First-principles data

## Lu4O5 [C2/m]
DFT (r2SCAN) results
unit cell volume (Z = 4): 529.6 Å³

## FeCoNi4 [Pmm2]
MACE-MPA-0 (machine-learned potential) results
conventional cell volume: 66.69 Å³
number of atoms in the cell: 6

## SrLaPd [Cmcm]
r²SCAN+rVV10 results
volume of the unit cell: 413.8 Å³
number of formula units Z: 4

## Mg2CdZn2O5 [Imm2]
DFT-PBEsol results
unit cell volume (20 atoms): 252.1 Å³

## chalcopyrite ZnSiP2 [I-42d]
DFT (r2SCAN) results
cell volume (Z = 4): 302.4 Å³

## Ag2TiO3 (silver titanate) [P63]
r²SCAN+U results
unit cell volume (Z = 4): 318.5 Å³

## RbKLi2Se2 [P4mm]
vdW-DF-C09 results
conventional cell volume: 148.9 Å³
number of formula units Z: 1

## Hf6MoCo5 [Immm]
DFT-PBEsol results
volume of the unit cell (24 atoms): 369.8 Å³

## TiNi14Si [Amm2]
DFT (r2SCAN) results
volume of the unit cell (Z = 2): 346.2 Å³

## TlAs [Pm-3m]
DFT (r2SCAN) results
unit cell volume (2 atoms): 48.72 Å³
volume per atom: 24.36 Å³

## TiZr2Ru [I4/mmm]
r²SCAN+SOC results
unit cell volume: 298.4 Å³
number of atoms in the cell: 16

## SnP2S6 [R3]
BEEF-vdW results
conventional cell volume (hexagonal axes, Z = 3): 685.3 Å³
volume per atom: 25.38 Å³

## AuGaSiO5 [P2/m]
DFT (r2SCAN) results
unit cell volume (Z = 2): 202.6 Å³
volume per atom: 12.66 Å³

## vysotskite (palladium sulfide)
DFT (r2SCAN) results
volume of the conventional unit cell: 278.1 Å³
number of formula units Z: 8

## Ag5PS4Cl2 [Amm2]
DFT-PBEsol results
unit cell volume (Z = 2): 492.4 Å³
volume per atom: 20.52 Å³

## AlSb (aluminum antimonide) [Cmcm]
PET-OMAD-S (machine-learned potential) results
unit cell volume: 541.1 Å³
number of atoms in the cell: 24

## C12H17Cl2N2O3Re [P1]
r²SCAN+rVV10 results
unit cell volume (Z = 2): 762.9 Å³

## Ru2CuAl4 [I4/mmm]
PET-OMat-S (machine-learned potential) results
volume of the unit cell (Z = 2): 203.3 Å³
volume per atom: 14.52 Å³

## MgZnCd2Se4 [Cm]
DFT-PBEsol results
volume of the conventional unit cell: 417.2 Å³
number of formula units Z: 2
volume per atom: 26.07 Å³

## CuCdZnF6 [P-31c]
DFT (r2SCAN) results
cell volume: 227.7 Å³
number of formula units Z: 2

## AlIn2GaN4 [Cm]
GFN1-xTB (tight binding) results
volume of the unit cell: 236.7 Å³
number of formula units Z: 2

## NbO2 [P21/c]
r²SCAN+rVV10 results
volume of the conventional unit cell: 139.7 Å³
number of formula units Z: 4
volume per atom: 11.64 Å³

## Pb2HgSeTe2 [Imm2]
PET-MAD-S 1.6 (machine-learned potential) results
cell volume V: 374.4 Å³
number of atoms in the cell: 12

## Sr3Ni2Rh7 [R-3m]
DFT (r2SCAN) results
volume of the unit cell (hexagonal axes, 36 atoms): 634.0 Å³

## InSbSe [Pm]
r²SCAN+rVV10 results
volume of the conventional unit cell (Z = 2): 200.3 Å³

## Al5P2Sb3 [R3m]
DFT (r2SCAN) results
unit cell volume (hexagonal axes): 770.4 Å³
number of formula units Z: 3

## TaMoCo5Al [Amm2]
hybrid DFT (HSE06) results
cell volume V (16 atoms): 188.4 Å³

## CdZn3S3Te [P3m1]
DFT (r2SCAN) results
cell volume V: 184.2 Å³
number of atoms in the cell: 8

## Zr3WN6 [Iba2]
DFT (r2SCAN) results
cell volume: 1013 Å³
number of atoms in the cell: 80

## Hf2ZrGeO8 [I-4]
DFT-PBEsol results
unit-cell volume: 258.5 Å³
number of formula units Z: 2

## LaTi2Ni [P4/mmm]
DFT-PBEsol results
conventional cell volume: 72.30 Å³
number of formula units Z: 1

## Ag2CdGeSe4 [Pmn21]
r²SCAN+rVV10 results
cell volume: 414.2 Å³
number of formula units Z: 2